{"formula": "TlSr2TaO6", "sg": "P21/c", "xc": "r2SCAN meta-GGA", "net moment per formula unit [μB]": 0.00}